Within HSE06, KAuBr2 (space group P63/mmc) (in the unit cell of KAuCl2) is found to have a calculated band gap of 4.54 eV.

Al5Ga2P6As (space group R3m) was studied in TASK, where its calculated band gap equals 2.14 eV.

InOBr (space group Pmmn) (on the lattice of TlOBr) was studied in rev-vdW-DF2, where its calculated band gap equals 1.64 eV.

MgZn5Se2Te4 (space group P3m1) was studied in PBEsol, where its calculated band gap equals 0.72 eV.

Within HSE06, Fr2SiCl6 (space group Fm-3m) is found to have a calculated band gap of 4.69 eV.

ZnBe2S3 (space group Cc) was studied in HSE06, where its calculated band gap equals 4.11 eV.

Within HSE06, CoRuO4 (space group Pnc2) is found to have a calculated band gap of 0.50 eV.

Zr3Au4Sn4 (space group I-42m) was studied in HSE06, where its calculated band gap equals 0.59 eV.

Within SCAN+rVV10, YMn2B2 (space group I4/mmm) is found to have a calculated band gap of 0.00 eV.

Na2Ag2NpS4 (space group C2/m) was studied in HSE06, where its calculated band gap equals 2.02 eV.

Within PBEsol, a film with its surfaces parallel to the (11-20) planes of CdInSbSe (thickness ≈ 9 Å, indices referred to the ordered cell, Bi substituted for the outermost Sb) is found to have a calculated band gap of 1.03 eV.

HfVSi2O7 (space group C2) (pressurized to 4.5 GPa) was studied in SCAN, where its calculated band gap equals 1.83 eV.

hexagonal Li3P (space group P63/mmc) was studied in r2SCAN, where its calculated band gap equals 1.10 eV.

ordered W0.75Mo0.25Se2 (space group P-6m2) (+2.4% isotropic strain within the (0001) plane) was studied in r2SCAN, where its calculated band gap equals 0.65 eV.

BaSrBiMgO6 (space group F-43m) was studied in HSE06, where its calculated band gap equals 0.00 eV.

Within r2SCAN, VMoN3 (space group Cmcm) is found to have a calculated band gap of 0.00 eV.

Within HSE06+D3, BaSiSb2 (space group I-42d) is found to have a calculated band gap of 0.00 eV.

Within PBEsol, In5GaAs2P2Sb2 (space group C2) is found to have a calculated band gap of 0.00 eV.

Within evGW0@r2SCAN, ZrSi5N8 (space group I-4) is found to have a calculated band gap of 4.95 eV.

Within r2SCAN, CuGaGe2O6 (space group R3) (in the unit cell of CuGaSn2O6) is found to have a calculated band gap of 0.00 eV.

ordered Hg0.75Cd0.25Te (space group P-43m) was studied in HSE06, where its calculated band gap equals 0.33 eV.

Ni2CuAl (space group P4/mmm) was studied in HSE06, where its calculated band gap equals 0.00 eV.

Within HSE06, K2ZrTiO6 (space group Cm) ((1,1) superlattice) is found to have a calculated band gap of 3.85 eV.

Si2CGe (space group Pmn21) ([010] axis strained uniaxially by +1.2%) was studied in HSE06, where its calculated band gap equals 0.00 eV.